First-principles data

With r2SCAN, we obtain for orthorhombic BaNi$_{2}$Cu$_{3}$ (Cmcm) an energy above the ground-state hull of 34 meV per atom, a cohesive energy (E$_{coh}$) of 3.82 eV per atom, a DOS at the Fermi level of 0.72 per eV per atom, a bare electronic specific heat coefficient γ of 10.14 mJ/(mol K²) and a density of 7.48 g/cm3.
With r2SCAN+rVV10, we obtain for monoclinic V$_{7}$S$_{12}$ (C2/m) an energy above the ground-state hull of 33 meV per atom, a cohesive energy (E$_{coh}$) of 4.90 eV per atom, a DOS at the Fermi level of 0.32 per eV per atom, a bare electronic specific heat coefficient γ of 14.4 mJ/(mol K²) and a density of 3.89 g/cm3.
With r2SCAN, we obtain for tetragonal CrZn$_{4}$ (I4/m) an energy above the ground-state hull of 96 meV per atom, a cohesive energy (E$_{coh}$) of 1.85 eV per atom, a DOS at the Fermi level of 0.27 per eV per atom, a bare electronic specific heat coefficient γ of 3.20 mJ/(mol K²) and a density of 7.25 g/cm3.
Calculations on orthorhombic MnAu$_{14}$Ge (Amm2) with r2SCAN yield an energy above the ground-state hull of 54 meV per atom, a cohesive energy (E$_{coh}$) of 3.45 eV per atom, a DOS at the Fermi level of 0.34 per eV per atom, a bare electronic specific heat coefficient γ of 13.0 mJ/(mol K²), a density of 17.17 g/cm3 and a spin-orbit-corrected formation energy per atom of -0.009 eV per atom.